| Crystal | Space group | Theory | Tuned fraction of short-range exact exchange [%] | Spread of the Wannier function used for tuning [Å²] |
|---|---|---|---|---|
| NaLuTe2 | R-3m | an optimally tuned hybrid (PBE-based) | 37.3 | 3.09 |
| MgSbF<sub>5</sub> | C2/c, monoclinic | an optimally tuned hybrid (PBE-based) | 46.5 | 0.57 |